Computed values

Within r²SCAN+rVV10, Ag4ZrAs3 (P2_1/c) is found to have a magnetic moment of 0.00 μB per formula unit.

GaNiPt2 (P4/mmm) was studied in r²SCAN, where its magnetic moment per formula unit equals 0.87 μB.

Within r²SCAN+rVV10, InMgAsTe (Pca2_1) is found to have a total spin moment per formula unit of 0.00 μB.

TiIr (Pm-3m) was studied in r²SCAN, where its net moment equals 0.71 μB per formula unit.

Within r²SCAN, Ru3Ag2Te7 (Pmn2_1) is found to have a magnetic moment of 0.00 μB/formula unit.

Within MS2, Al20Ti2La (Fd-3m) is found to have a total spin moment of 0.00 μB per formula unit.

In5Gd3O12 (P-3m1) was studied in r²SCAN, where its magnetic moment equals 0.00 μB/formula unit.

Within r²SCAN, Mg2HgCd2Au2I12 (P21/m) is found to have a net moment of 0.00 μB/formula unit.

Within r²SCAN, Zr6SiSb2 (P-62m) is found to have a net moment of 0.00 μB/formula unit.

GaCdNi2Fe4 (P-4m2) was studied in GGA-PBEsol (remark: another spin order may be lower), where its net magnetic moment equals 9.78 μB per formula unit.

Within r²SCAN+rVV10, La4CuTe3 (Cmmm) is found to have a magnetic moment of 0.93 μB/formula unit.

PdSrBN (P4/nmm) was studied in r²SCAN, where its net magnetic moment per formula unit equals 0.00 μB.

Within r²SCAN, Au3Na2KAs2 (R-3m) is found to have a net moment of 0.00 μB per formula unit.

Within r²SCAN+U, Au2Co2O5 (P-1) is found to have a magnetic moment of 0.00 μB per formula unit.

Within r²SCAN, InNaO2 (R-3m) is found to have a net magnetic moment per formula unit of 0.00 μB.

AuZnF7 (Pmma) was studied in r²SCAN+rVV10, where its net magnetic moment equals 0.00 μB/formula unit.

Within r²SCAN, ZnPd3Hf2 (P-3m1) is found to have a magnetic moment per formula unit of 0.00 μB.

SrZnCoP2O8 (P-1) was studied in r²SCAN+U, where its total magnetic moment equals 0.00 μB per formula unit.

Within GGA-PBE, RuCoGeAl (P4mm) is found to have a net magnetic moment per formula unit of 0.38 μB.

AuAlWO6 (P21/m) was studied in r²SCAN, where its net moment equals 0.00 μB per formula unit.

Within r²SCAN, PtSiSb (P2_1/c) is found to have a magnetic moment per formula unit of 0.00 μB.

Cu2AgO4 (Pnnm) was studied in GGA-PBE, where its total spin moment equals 0.00 μB per formula unit.

Within r²SCAN, Bi3Mg3Pm (P6_3/mmc) (remark: 4f moments left out) is found to have a total magnetic moment of 0.00 μB per formula unit.

Within r²SCAN, FeTbB (Pnma) (remark: 4f moments left out) is found to have a total spin moment of 0.00 μB/formula unit.

Within r²SCAN, Ti4Y3ErSi2O18 (P2_1) (remark: 4f moments left out) is found to have a total spin moment of 0.00 μB/formula unit.

Y5Sb2 (C2/c) was studied in r²SCAN+rVV10, where its magnetic moment equals 2.55 μB/formula unit.

Within r²SCAN, Fe5Y12C15 (P-62m) is found to have a magnetic moment of 0.00 μB per formula unit.

TiWMoHfO8 (Pmmm) was studied in revPBE (remark: another spin order may be lower), where its magnetic moment equals 2.68 μB per formula unit.

Within r²SCAN, FeBaAs2 (Imm2) is found to have a magnetic moment of 0.00 μB/formula unit.

Mn3CoP3 (Cmc21) was studied in r²SCAN+rVV10 (remark: the magnetic order is undecided), where its total spin moment per formula unit equals 1.86 μB.

Within revPBE+D3, VCo3 (P63/mmc) is found to have a net moment per formula unit of 0.00 μB.

PtIrPr (Imma) was studied in HSE (remark: another spin order may be lower), where its net magnetic moment equals 2.07 μB/formula unit.